Within HISS, InGeSb [Cm] is found to have a volume of the conventional unit cell of 293.6 Å³, a number of formula units Z of 4 and a volume per atom of 24.46 Å³.
Within r2SCAN, Ba2Ag3In6 [P-62m] is found to have a conventional cell volume (11 atoms) of 306.2 Å³.
MgYPd4 [F-43m] was studied in mBEEF, where its cell volume (24 atoms) equals 419.8 Å³ and its volume per atom equals 17.49 Å³.
Within r2SCAN+rVV10+SOC, YO2 [P-1] is found to have a volume of the unit cell (9 atoms) of 119.6 Å³.